First-principles data

Ag3As11 (space group No. 8), (001) in-plane biaxial strain of +2%, no out-of-plane cell relaxation by HSE06 (remark: without LO-TO splitting) -> top optical phonon 276 cm⁻¹
Tl6TeO6(10-11) surface (space group No. 148), outermost layer Tl, subsurface TlO, from the bulk band edges by r²SCAN -> surface electron affinity 2.74 eV
Ba6PSe2Cl3 (space group No. 12) by r2SCAN+rVV10 -> volume 33.7 Å³ per atom
Ir2Ca2Si (space group No. 15) by HSE06 + SOC -> undoped Seebeck coefficient (300 K) -5 μV/K, undoped Seebeck coefficient (600 K) -8 μV/K, undoped Seebeck coefficient (900 K) -10 μV/K
ZnBrF (space group No. 14) by r2SCAN+rVV10 -> hole mass (at 16° from [10−1]) 3.2 m_e, hole mass (along b) 4.2 m_e, hole mass (at 9° from [101]) 7.1 m_e
PbBi2NiO6 (space group R3) by r2SCAN+U -> sizes of spin moments (with spin-orbit coupling, Ni) 1.69 μB
Ca2SnS (space group R-3m) by r2SCAN+rVV10 -> interband ε2 (3 eV) 4.9, interband ε2 (5 eV) 5.1
PtIr3 (space group No. 123) by r²SCAN -> states at the Fermi level per eV per atom of its element (Ir 5d) 0.97, states at the Fermi level per eV per atom of its element (Pt 5d) 0.90
La6PaO12 (space group R-3) by r²SCAN -> field gradient Vzz (La) -9.85 ×10²¹ V/m², field gradient's asymmetry (La) 0.91, quadrupole coupling size (La) 49.1 MHz, highest NQR line (La) 9.57 MHz
In6AsO12 (space group No. 148) by r²SCAN -> elastic constant (C15) 9.9 GPa
BeGeN2 (space group I-42d), Mn on Ge's site, in equilibrium with the phases into which the crystal would decompose by r2SCAN with HSE06 band edges -> formation energy with Fermi level at valence band top (charge 0) 1.71 eV, formation energy with Fermi level at valence band top (charge -1) 4.18 eV, formation energy with Fermi level at valence band top (charge -2) 7.44 eV
bilayer with WSeTe on top of W0.5Mo0.5Se2 by r2SCAN+rVV10 with HSE06 band edges (remark: this method failed a lab check: barrier for holes) -> hole barrier from the lower sheet into the upper -0.718 eV